First-principles data

Compound, Space group, Case, Method, Remark, Result
NaSH, P21/m, holes, HSE06 with spin–orbit coupling, -, Seebeck coefficient at 900 K (doping 1e+18 per cm³) 818 μV/K; Seebeck coefficient at 900 K (doping 1e+19 per cm³) 620 μV/K; Seebeck coefficient at 900 K (doping 1e+20 per cm³) 422 μV/K; Seebeck coefficient at 900 K (doping 1e+21 per cm³) 227 μV/K
Bi6 Ca4 O13, Amm2, conduction-band electrons, r²SCAN with spin–orbit coupling, -, Seebeck coefficient at 900 K (doping 1e+18 per cm³) -641 μV/K; Seebeck coefficient at 900 K (doping 1e+19 per cm³) -442 μV/K; Seebeck coefficient at 900 K (doping 1e+20 per cm³) -244 μV/K; Seebeck coefficient at 900 K (doping 1e+21 per cm³) -58 μV/K
C6H6BrCdNO3, P-1, holes, r²SCAN with spin–orbit coupling, "The holes are so heavy that they may hop rather than move in bands, which the calculation assumes", Seebeck coefficient at 900 K (doping 1e+18 per cm³) 805 μV/K; Seebeck coefficient at 900 K (doping 1e+19 per cm³) 607 μV/K; Seebeck coefficient at 900 K (doping 1e+20 per cm³) 408 μV/K; Seebeck coefficient at 900 K (doping 1e+21 per cm³) 208 μV/K
Ba2YNbO6, Fm-3m, electrons, r²SCAN with spin–orbit coupling, -, Seebeck coefficient at 900 K (doping 1e+18 per cm³) -775 μV/K; Seebeck coefficient at 900 K (doping 1e+19 per cm³) -577 μV/K; Seebeck coefficient at 900 K (doping 1e+20 per cm³) -378 μV/K; Seebeck coefficient at 900 K (doping 1e+21 per cm³) -182 μV/K
Ag1 As1 O3, R-3, mobile holes (h⁺), r²SCAN with spin–orbit coupling, "The undoped crystal's own electrons and holes change the coefficient by 10 μV/K or more up to 10¹⁹ per cm³ at 900 K, and the second set's often at heavier doping and lower temperature too. Those values hang on the gap, and on giving electrons and holes the same relaxation time. r2SCAN usually makes a gap too narrow. HSE06 gives these bands a gap of 2.17 eV", Seebeck coefficient at 900 K (doping 1e+18 per cm³) 77 μV/K; Seebeck coefficient at 900 K (doping 1e+19 per cm³) 617 μV/K; Seebeck coefficient at 900 K (doping 1e+20 per cm³) 438 μV/K; Seebeck coefficient at 900 K (doping 1e+21 per cm³) 240 μV/K
Pb6 Se5, C2/m, conduction-band electrons, HSE06 with spin–orbit coupling, -, Seebeck coefficient at 900 K (doping 1e+18 per cm³) -10 μV/K; Seebeck coefficient at 900 K (doping 1e+19 per cm³) -11 μV/K; Seebeck coefficient at 900 K (doping 1e+20 per cm³) -18 μV/K; Seebeck coefficient at 900 K (doping 1e+21 per cm³) -47 μV/K
YbZn2As2, P-3m1, electrons, HSE06 with spin–orbit coupling, -, Seebeck coefficient at 900 K (doping 1e+18 per cm³) -353 μV/K; Seebeck coefficient at 900 K (doping 1e+19 per cm³) -389 μV/K; Seebeck coefficient at 900 K (doping 1e+20 per cm³) -240 μV/K; Seebeck coefficient at 900 K (doping 1e+21 per cm³) -90 μV/K
Bi2 Ca2 Se5, P-3m1, mobile holes (h⁺), r²SCAN with spin–orbit coupling, "The undoped crystal's own electrons and holes change the coefficient by 10 μV/K or more up to 10¹⁸ per cm³ at 600 K and up to 10¹⁹ at 900 K, and the second set's often at heavier doping and lower temperature too. Those values, of which some even have their sign reversed, hang on the gap, and on giving electrons and holes the same relaxation time. r2SCAN usually makes a gap too narrow. HSE06 gives these bands a gap of 0.72 eV", Seebeck coefficient at 900 K (doping 1e+19 per cm³) 308 μV/K; Seebeck coefficient at 900 K (doping 1e+20 per cm³) 175 μV/K; Seebeck coefficient at 900 K (doping 1e+21 per cm³) 87 μV/K
Sr6HfO8, Fm-3m, electrons, r²SCAN with spin–orbit coupling, -, Seebeck coefficient at 900 K (doping 1e+18 per cm³) -588 μV/K; Seebeck coefficient at 900 K (doping 1e+19 per cm³) -392 μV/K; Seebeck coefficient at 900 K (doping 1e+20 per cm³) -219 μV/K; Seebeck coefficient at 900 K (doping 1e+21 per cm³) -122 μV/K
Cu2 Ga2 S1 Te3, C2, conduction-band electrons, r²SCAN with spin–orbit coupling, "The undoped crystal's own electrons and holes change the coefficient by 10 μV/K or more up to 10¹⁸ per cm³ at 900 K, and the second set's often at heavier doping and lower temperature too. Those values hang on the gap, and on giving electrons and holes the same relaxation time. r2SCAN usually makes a gap too narrow. HSE06 gives these bands a gap of 1.36 eV", Seebeck coefficient at 900 K (doping 1e+18 per cm³) -468 μV/K; Seebeck coefficient at 900 K (doping 1e+19 per cm³) -344 μV/K; Seebeck coefficient at 900 K (doping 1e+20 per cm³) -192 μV/K; Seebeck coefficient at 900 K (doping 1e+21 per cm³) -95 μV/K
F1 O4 Rh1 S1, P-1, mobile holes (h⁺), r²SCAN with spin–orbit coupling, "The undoped crystal's own electrons and holes change the coefficient by 10 μV/K or more up to 10¹⁸ per cm³ at 900 K, and the second set's often at heavier doping and lower temperature too. Those values hang on the gap, and on giving electrons and holes the same relaxation time. r2SCAN usually makes a gap too narrow. HSE06 gives these bands a gap of 3.23 eV", Seebeck coefficient at 900 K (doping 1e+18 per cm³) 817 μV/K; Seebeck coefficient at 900 K (doping 1e+19 per cm³) 649 μV/K; Seebeck coefficient at 900 K (doping 1e+20 per cm³) 451 μV/K; Seebeck coefficient at 900 K (doping 1e+21 per cm³) 252 μV/K
h-MgO, P63/mmc, holes, r²SCAN with spin–orbit coupling, -, Seebeck coefficient at 900 K (doping 1e+18 per cm³) 722 μV/K; Seebeck coefficient at 900 K (doping 1e+19 per cm³) 524 μV/K; Seebeck coefficient at 900 K (doping 1e+20 per cm³) 333 μV/K; Seebeck coefficient at 900 K (doping 1e+21 per cm³) 191 μV/K
O2 Pr2 S1, P-3m1, mobile holes (h⁺), HSE06, -, Seebeck coefficient at 900 K (doping 1e+18 per cm³) 739 μV/K; Seebeck coefficient at 900 K (doping 1e+19 per cm³) 541 μV/K; Seebeck coefficient at 900 K (doping 1e+20 per cm³) 344 μV/K; Seebeck coefficient at 900 K (doping 1e+21 per cm³) 154 μV/K
As1 O4 Sm1, I41/amd, conduction-band electrons, HSE06, -, Seebeck coefficient at 900 K (doping 1e+18 per cm³) -537 μV/K; Seebeck coefficient at 900 K (doping 1e+19 per cm³) -341 μV/K; Seebeck coefficient at 900 K (doping 1e+20 per cm³) -160 μV/K
fluoro-tremolite Ca2Mg5Si8O22F2, -, conduction-band electrons, r²SCAN with spin–orbit coupling, -, Seebeck coefficient at 900 K (doping 1e+18 per cm³) -542 μV/K; Seebeck coefficient at 900 K (doping 1e+19 per cm³) -346 μV/K; Seebeck coefficient at 900 K (doping 1e+20 per cm³) -163 μV/K
wurtz-kesterite Cu2ZnSiS4, -, mobile holes (h⁺), HSE06 with spin–orbit coupling, -, Seebeck coefficient at 900 K (doping 1e+18 per cm³) 756 μV/K; Seebeck coefficient at 900 K (doping 1e+19 per cm³) 558 μV/K; Seebeck coefficient at 900 K (doping 1e+20 per cm³) 361 μV/K; Seebeck coefficient at 900 K (doping 1e+21 per cm³) 176 μV/K
rock-salt KI, -, mobile holes (h⁺), r²SCAN with spin–orbit coupling, -, Seebeck coefficient at 900 K (doping 1e+18 per cm³) 767 μV/K; Seebeck coefficient at 900 K (doping 1e+19 per cm³) 569 μV/K; Seebeck coefficient at 900 K (doping 1e+20 per cm³) 372 μV/K; Seebeck coefficient at 900 K (doping 1e+21 per cm³) 187 μV/K
ZrP2, Pnma, holes, HSE06 with spin–orbit coupling, -, Seebeck coefficient at 900 K (doping 1e+18 per cm³) -7 μV/K; Seebeck coefficient at 900 K (doping 1e+19 per cm³) -7 μV/K
Hg3SiS2F6, P-3m1, electrons, HSE06 with spin–orbit coupling, -, Seebeck coefficient at 900 K (doping 1e+18 per cm³) -588 μV/K; Seebeck coefficient at 900 K (doping 1e+19 per cm³) -390 μV/K; Seebeck coefficient at 900 K (doping 1e+20 per cm³) -200 μV/K; Seebeck coefficient at 900 K (doping 1e+21 per cm³) -59 μV/K
FeSi-type RuSi, -, conduction-band electrons, HSE06 with spin–orbit coupling, -, Seebeck coefficient at 900 K (doping 1e+18 per cm³) 0 μV/K; Seebeck coefficient at 900 K (doping 1e+19 per cm³) -81 μV/K; Seebeck coefficient at 900 K (doping 1e+20 per cm³) -388 μV/K; Seebeck coefficient at 900 K (doping 1e+21 per cm³) -259 μV/K
Ag2 Cd1 Sn1 Te4, I-42m, conduction-band electrons, HSE06 with spin–orbit coupling, -, Seebeck coefficient at 900 K (doping 1e+18 per cm³) -214 μV/K; Seebeck coefficient at 900 K (doping 1e+19 per cm³) -246 μV/K; Seebeck coefficient at 900 K (doping 1e+20 per cm³) -146 μV/K